Simulation summary

At the MS2 level, ilmenite-type SnTiO3 [R-3, No. 148] shows a volume of the unit cell (hexagonal axes, Z = 6) of 482.1 Å³ and a volume per atom of 16.07 Å³.
According to r2SCAN, Cr4MoV3 [Pmmm, No. 47] has a volume of the unit cell of 103.9 Å³ and a number of formula units Z of 1.
According to PBEsol, CoFe3B4 [Pc, No. 7] has a volume of the unit cell of 124.1 Å³ and a number of atoms in the cell of 16.
According to r2SCAN+SOC, Sc3Zn2Ga [P4/mmm] has a unit cell volume (6 atoms) of 111.0 Å³.
At the SevenNet-l3i5 (machine-learned potential) level, ScPtCu [I4mm] shows a volume of the unit cell of 95.78 Å³ and a number of atoms in the cell of 6.
According to PBEsol, Hg2PbSeTe2 [Imm2, No. 44] has a unit cell volume (Z = 2) of 433.1 Å³.
According to r2SCAN+rVV10, AsTeO4Br [P4/n, No. 85] has a volume of the unit cell (14 atoms) of 261.9 Å³.
At the LDA level, Ti2ZrS3H3Br3 [Cm, No. 8] shows a conventional cell volume (Z = 2) of 368.5 Å³ and a volume per atom of 15.35 Å³.
At the rVV10 level, AuC2N3 [Cmcm] shows a unit-cell volume (24 atoms) of 340.3 Å³ and a volume per atom of 14.18 Å³.
According to LDA, Ca3RuC4N4 [P-1, No. 2] has a conventional cell volume (12 atoms) of 170.8 Å³ and a volume per atom of 14.23 Å³.
According to r2SCAN+rVV10, MgAgLaSe3 [P6_3/mmc, No. 194] has a conventional cell volume of 303.1 Å³ and a number of formula units Z of 2.
According to HSE06, Rb2LiLuF6 [R-3m] has a cell volume V (hexagonal axes) of 998.4 Å³ and a number of atoms in the cell of 60.